DFT results

BiOS (I4/mmm) / r2SCAN+rVV10 with the gap of HSE06, with independent particles / k (film, λ = 365 nm) 0.50 / n_film(365 nm) 2.94
Sr2Rh5B4 (Fmmm) / r2SCAN, with independent particles / k (film, λ = 365 nm) 2.03 / n_film(365 nm) 2.36
CrMnSb2 (P-3m1) / r2SCAN, with independent particles / k (film, λ = 365 nm) 2.34 / n_film(365 nm) 2.52
zinc-blende BP / r2SCAN with the gap of HSE06, with independent particles / k (film, λ = 365 nm) 0.00 / n_film(365 nm) 3.20
InHo₂Te (Cmcm) / r2SCAN+rVV10, with independent particles / k (film, λ = 365 nm) 1.45 / n_film(365 nm) 2.58
GaFeCo₂ (Fm3̄m) / r2SCAN, with independent particles / k (film, λ = 365 nm) 2.89 / n_film(365 nm) 1.97
AlReSi (P4/nmm) / r2SCAN with the gap of HSE06, with independent particles / k (film, λ = 365 nm) 1.14 / n_film(365 nm) 4.97
V₂LiO₅ (Pmn2₁) / r2SCAN+U with the gap of HSE06, with independent particles / k (film, λ = 365 nm) 0.04 / n_film(365 nm) 1.91
W₃P (I4̄2m) / r2SCAN, with independent particles / k (film, λ = 365 nm) 3.19 / n_film(365 nm) 2.99
IrFe₃Sc₂ (P6₃/mmc) / r2SCAN, with independent particles / k (film, λ = 365 nm) 3.01 / n_film(365 nm) 2.59
TiGeSi (Cmcm) / r2SCAN, with independent particles / k (film, λ = 365 nm) 3.07 / n_film(365 nm) 3.66
In₃Sc₉O₂ (P3̄m1) / r2SCAN, with independent particles / k (film, λ = 365 nm) 1.93 / n_film(365 nm) 1.99
Ta2W3Ge2Si8 (P4/nmm) / r2SCAN+rVV10, with independent particles / k (film, λ = 365 nm) 2.57 / n_film(365 nm) 4.00